DFT results

Calculations on LaHoPdTe₃ (P2₁/m) with r2SCAN+rVV10 yield a nearest-neighbour bond length d(Pd–Te) of 2.71 Å, a nearest-neighbour bond length d(Ho–Te) of 2.93 Å and a nearest-neighbour bond length d(La–Te) of 3.17 Å.